{"compound": "Ge(111) terminated with 2/3 As and 1/3 CN", "method": "DFT-PBEsol", "remark": "counted from the hydrogen-terminated face", "added surface stress [N/m]": 1.98}
{"compound": "⅔ Sb + ⅓ P on Ge(111) at +0.7% strain", "method": "VASP (PBE)", "remark": "counted from the hydrogen-terminated face", "added surface stress [N/m]": 1.27}
{"compound": "(111)-oriented silicon with 66.7% H and 33.3% I surface coverage", "method": "DFT-PBEsol", "remark": "counted from the hydrogen-terminated face", "added surface stress [N/m]": 0.0996}